DFT results

Calculations on monoclinic lanthanum lutetium oxide (P2/c, no. 13) with SevenNet-0 (machine-learned potential) yield a volume of the unit cell (Z = 4) of 291.6 Å³.